First-principles data

| crystal | symmetry | case | functional | remark | result |
|---|---|---|---|---|---|
| LiMn2Cl6 | P1, No. 1 | - | r2SCAN+U | - | hull distance 37 meV atom⁻¹; calculated density 2.76 g cm⁻³ |
| Sc2RuCu2 | I4/mmm, No. 139 | - | DFT (r2SCAN) | - | N(EF) 0.41 per eV per atom |
| MgIn2TiO6 | R3, No. 146 | - | DFT (r2SCAN) | - | frequency of the highest polar LO mode 707 1/cm |
| SrY2Ag | P4mm, No. 99 | - | DFT (r2SCAN) | - | E_f -0.08 eV per atom |
| As2Se3 | C2/m, No. 12 | Se interstitial (Se_i) | r2SCAN+rVV10 with HSE06 band edges | further charges may be stable | unpaired electron number in the q = +2 state 0.00; unpaired electron number in the q = +1 state 1; unpaired electron number in the q = 0 state 0.00 |
| Al2O3/W3Sn interface | - | - | DFT (r2SCAN) | a learned potential made the glass; this method failed a lab check: effective work function on HfO₂ | effective work function (EWF) 4.448 eV |
| HfO2 (10-1) (P2_1/c) covered by PtTe2 (0001) (P-3m1) | - | - | r2SCAN+rVV10 | - | closest atomic contact across the interface 2.78 Å; interfacial dipole -0.31 eV |
| CuCoRhS4 | P4122 | - | DFT (r2SCAN) | - | net magnetic moment μ 0.00 μ_B/atom |
| LaSc2O2N | P-3m1, No. 164 | - | DFT (r2SCAN) | - | plasma energy 3.68 eV; rms band velocity at the Fermi level 6.35 ×10⁵ m/s; ρλ 24.4 ×10⁻¹⁶ Ω m²; smallest intraband plasma frequency 2.81 eV; Drude plasma energy (maximum over directions) 4.04 eV; resistivity scaling figure of merit ρλ for the best axis 21.4 ×10⁻¹⁶ Ω m² |
| Y6NbSe12 | R-3, No. 148 | - | DFT (r2SCAN) | - | length of lattice vector a 12.27 Å; unit-cell parameter c 11.71 Å; calculated density 5.135 g cm⁻³; mean nearest-neighbor separation 2.713 Å; shortest Y–neighbor distance in the first coordination shell 2.792 Å; maximum distance from Y to its first-shell neighbors 3.155 Å |
| SrGd2PdO5 | P4/mbm | - | DFT (r2SCAN) | - | minimum Pd–O interatomic distance 1.98 Å; minimum Gd–O interatomic distance 2.22 Å; minimum Sr–O interatomic distance 2.90 Å |
| Na2Si2S5 | Cmcm, No. 63 | - | DFT (r2SCAN) | - | frequency of the highest polar LO mode 619 1/cm |